scandium(III) chromate (01-12) (R-3) | r²SCAN+rVV10 | semilocal ionisation potential IP = E_vac − EV: 8.51 eV | surface semilocal EA: 5.84 eV
Cd4(OH)S3Br (001) (P2_1/m) | r²SCAN+rVV10 | semilocal ionisation potential IP = E_vac − EV: 7.03 eV | surface semilocal EA: 5.32 eV